Simulation summary

Q: What does rVV10 give for 1T-Sc$_2$CCl$_2$?
A: The conventional cell volume (Z = 1) is 91.41 Å³.

Q: What does r²SCAN give for Ti$_2$ReB$_2$ (space group P4/mbm)?
A: The unit cell volume is 111.2 Å³ and the number of atoms in the cell is 10.

Q: What does r²SCAN, at 300 K with vibrations give for bertrandite Be$_4$Si$_2$O$_7$(OH)$_2$?
A: The cell volume V (68 atoms) is 614.7 Å³.

Task: estimate the r²SCAN result for Sr$_3$CoBi$_2$O$_9$ (space group P-3m1).
Answer: volume of the conventional unit cell 207.9 Å³ and number of formula units Z 1

Task: estimate the Tersoff (force field) result for SiGe (space group R3m).
Answer: cell volume (hexagonal axes) 510.6 Å³, number of formula units Z 12 and volume per atom 21.27 Å³

Task: estimate the r²SCAN result for InAlAsSb (space group P-4m2).
Answer: unit cell volume 230.3 Å³ and number of formula units Z 2

Q: What does SevenNet-l3i5 (machine-learned potential) give for VSe (space group P6$_3$/mmc) (remark: not the ground state)?
A: The unit cell volume is 71.01 Å³ and the number of atoms in the cell is 4.

Q: What does MACE-MPA-0 (machine-learned potential) give for Ce$_2$NiGe (space group P2$_1$/m)?
A: The cell volume V (Z = 2) is 181.6 Å³ and the volume per atom is 22.70 Å³.

Task: estimate the r²SCAN result for SnSi$_7$ (space group Pm).
Answer: cell volume 173.8 Å³ and number of formula units Z 1

Task: estimate the DFT-LDA result for Sc2InN3 (space group P-3m1).
Answer: volume of the unit cell 68.28 Å³ and number of formula units Z 1

Q: What does PET-OMAD-S (machine-learned potential) give for Sr$_2$ZrTiO$_6$ (space group Fm-3m)?
A: The volume of the unit cell is 514.4 Å³ and the number of atoms in the cell is 40.

Task: estimate the SevenNet-l3i5+D3(BJ) (machine-learned potential) result for Mg$_2$SeI$_2$ (space group P-3m1).
Answer: unit cell volume (Z = 1) 139.5 Å³

Task: estimate the AM05 result for NbZrTa$_2$N$_4$ (space group Pmm2).
Answer: conventional cell volume (8 atoms) 86.01 Å³ and volume per atom 10.75 Å³

Task: estimate the GGA-PBE result for CuCr$_2$S$_4$ (space group P2/m).
Answer: cell volume V 116.7 Å³, number of formula units Z 1 and volume per atom 16.67 Å³

Task: estimate the rVV10 result for ordered W$_3$Te$_{0.5}$S$_{1.5}$ (space group Amm2).
Answer: volume of the unit cell 367.5 Å³, number of atoms in the cell 20 and volume per atom 18.38 Å³

Q: What does HSE give for Mg5Se3Te2 (space group Imm2)?
A: The unit cell volume (20 atoms) is 582.1 Å³ and the volume per atom is 29.10 Å³.

Task: estimate the PET-MAD-S 1.6+D3(BJ) (machine-learned potential) result for BSeS (space group P-1).
Answer: unit cell volume (Z = 2) 141.4 Å³

Task: estimate the r²SCAN+D4 result for Bi$_2$O$_2$Se (space group P-3m1).
Answer: unit cell volume 96.10 Å³ and number of atoms in the cell 5

Task: estimate the GGA-PBE result for Zr$_2$InS$_3$ (space group P-3m1).
Answer: volume of the conventional unit cell (Z = 1) 132.4 Å³

Q: What does PET-OMat-S (machine-learned potential) give for Ti$_6$MgS$_2$ (space group P-62m)?
A: The cell volume V (9 atoms) is 141.9 Å³.

Q: What does PET-MAD-S 1.6+D3(BJ) (machine-learned potential) give for In$_2$Ga$_2$PSb$_3$ (space group C2)?
A: The conventional cell volume (16 atoms) is 460.6 Å³ and the volume per atom is 28.79 Å³.

Q: What does r²SCAN+rVV10 give for ZnGeTeO6 (space group P312)?
A: The conventional cell volume is 95.94 Å³, the number of formula units Z is 1 and the volume per atom is 10.66 Å³.

Q: What does PW91 give for ScGa3O6 (space group R3)?
A: The cell volume (hexagonal axes) is 318.3 Å³ and the number of atoms in the cell is 30.

Task: estimate the GGA-PBEsol result for Sn4SiGe3 (space group R3m).
Answer: unit cell volume (hexagonal axes, 24 atoms) 678.0 Å³ and volume per atom 28.25 Å³